Computed values

Formula, Symmetry, Theory, Result
BaAsSe2, C2, r2SCAN+rVV10 and r2SCAN, "maximum longitudinal piezoelectric coefficient e_33* 0.26 C m⁻²; abs(d_h) 2.2 pC/N; largest electromechanical coupling k_t² 1.5 %; maximum e_31,f of a clamped film 0.46 C m⁻²; maximum harvesting FOM (e_31,f)²/(ε_0ε_r) 1.6 GPa"
Mg3MoN4, No. 31, DFT-r2SCAN, maximum longitudinal piezoelectric coefficient e_33* 1.34 C m⁻²; maximum longitudinal piezoelectric strain coefficient 15.5 pC/N; maximum shear piezoelectric coefficient d 17.2 pC/N; abs(d_h) 3.8 pC/N; maximum g_33 over all directions 126 mV m/N; largest electromechanical coupling k_t² 10.7 %
NaScP2S6, Fdd2, DFT-r2SCAN, "maximum longitudinal piezoelectric coefficient e_33* 0.06 C m⁻²; abs(d_h) 2.9 pC/N; largest electromechanical coupling k_t² 0.2 %; k²_max (thickness-shear mode) 0.6 %; maximum e_31,f of a clamped film 0.07 C m⁻²; maximum harvesting FOM (e_31,f)²/(ε_0ε_r) 0.08 GPa"
B2K3Nb3O12, No. 157, DFT-r2SCAN, maximum longitudinal piezoelectric coefficient e_33* 4.37 C m⁻²; maximum longitudinal piezoelectric strain coefficient 36.7 pC/N; maximum shear piezoelectric coefficient d 32.8 pC/N; abs(d_h) 23.3 pC/N; maximum g_33 over all directions 108 mV m/N; largest electromechanical coupling k_t² 43.1 %